{"compound": "BaNiO2", "space_group": "Cmcm, #63", "method": "r2SCAN", "unit cell volume (Z = 4) [Å³]": 250.9}
{"compound": "La4HfTi2O12", "space_group": "R-3, #148", "method": "HSE06", "unit cell volume (hexagonal axes, 57 atoms) [Å³]": 722.9, "volume per atom [Å³]": 12.68}
{"compound": "Zn2ScAl3O8", "space_group": "Cm", "method": "PBEsol", "unit cell volume [Å³]": 294.6, "number of formula units Z": 2}
{"compound": "PdPt5Fe2", "space_group": "I4/mmm, #139", "method": "r2SCAN", "remark": "not the ground state", "unit cell volume [Å³]": 234.4, "number of formula units Z": 2}
{"compound": "CdAg3", "space_group": "Cmcm, #63", "method": "PBEsol", "unit cell volume (Z = 4) [Å³]": 277.4}
{"compound": "KScSe2", "space_group": "R-3m, #166", "method": "r²SCAN+rVV10", "unit cell volume (hexagonal axes, Z = 3) [Å³]": 308.2}
{"compound": "AsNbO4", "space_group": "P-1, #2", "method": "r²SCAN+D3(BJ)-ATM", "unit cell volume (12 atoms) [Å³]": 165.5}
{"compound": "Rh3Cu5", "space_group": "I-4m2, #119", "method": "PET-OMat-S (machine-learned potential)", "unit cell volume [Å³]": 204.5, "number of formula units Z": 2}